{"formula": "MgTa2H4", "sg": "C2/m", "xc": "r²SCAN", "total spin moment [μB per formula unit]": 0.00}
{"formula": "ZrTi2Ni3As", "sg": "#65", "xc": "r²SCAN", "total spin moment [μB per formula unit]": 0.00}
{"formula": "PrAlH6", "sg": "#166", "xc": "HSE06", "remark": "other calculations of this phase find no net moment", "total spin moment [μB per formula unit]": 2.0}
{"formula": "CrPd3", "sg": "#139", "xc": "WC", "remark": "other calculations of this phase find no net moment", "total spin moment [μB per formula unit]": 2.73}
{"formula": "Cu6NiAl7Te14", "sg": "#115", "xc": "r²SCAN", "remark": "the magnetic order is undecided", "total spin moment [μB per formula unit]": 1.00}
{"formula": "AgPt2S3", "sg": "#186", "xc": "r2SCAN+rVV10", "total spin moment [μB per formula unit]": 0.00}
{"formula": "Cs2TlPI6", "sg": "Fm-3m", "xc": "r²SCAN", "total spin moment [μB per formula unit]": 0.00}
{"formula": "MgPd5Te", "sg": "#123", "xc": "r²SCAN", "total spin moment [μB per formula unit]": 0.00}
{"formula": "AlVCl4I2", "sg": "C2/m", "xc": "r2SCAN+rVV10", "remark": "another spin order may be lower", "total spin moment [μB per formula unit]": 2.0}
{"formula": "Zr3TiO", "sg": "#221", "xc": "r2SCAN+rVV10", "total spin moment [μB per formula unit]": 0.00}
{"formula": "CaNiMoO6", "sg": "#188", "xc": "r2SCAN+U", "total spin moment [μB per formula unit]": 0.00}
{"formula": "RbWF6", "sg": "#166", "xc": "PBE", "total spin moment [μB per formula unit]": 1.00}